First-principles data

Q: What does PBEsol give for rhombohedral Al₂HgBa₂O₆ in R3̄m, No. 166?
A: The unit cell volume (hexagonal axes) is 545.6 Å³ and the number of formula units Z is 3.

Task: estimate the r2SCAN+rVV10 result for orthorhombic Zn₂La₅O₂ in Ima2, No. 46.
Answer: unit-cell volume 935.3 Å³ and number of formula units Z 4

Q: What does PBEsol give for TaW3 in Fm-3m?
A: The unit-cell volume is 257.4 Å³, the number of formula units Z is 4 and the volume per atom is 16.09 Å³.

Task: estimate the r2SCAN result for trigonal AlYMgGe₂ in P3m1, No. 156.
Answer: unit cell volume 108.8 Å³, number of atoms in the cell 5 and volume per atom 21.76 Å³

Q: What does SCAN+rVV10 give for tetragonal AlIrTiCa in P4/nmm, No. 129?
A: The volume of the conventional unit cell is 135.3 Å³, the number of formula units Z is 2 and the volume per atom is 16.91 Å³.

Q: What does AM05 give for cubic perovskite strontium zirconium oxide?
A: The unit cell volume is 70.88 Å³, the number of atoms in the cell is 5 and the volume per atom is 14.18 Å³.

Task: estimate the r2SCAN result for orthorhombic Ta₂AlO₆ in Cmmm, No. 65.
Answer: volume of the conventional unit cell (36 atoms) 385.9 Å³

Q: What does r2SCAN give for tetragonal ordered Hf₀.₅Ti₀.₅O₂ in P4̄m2, No. 115?
A: The conventional cell volume (6 atoms) is 62.80 Å³.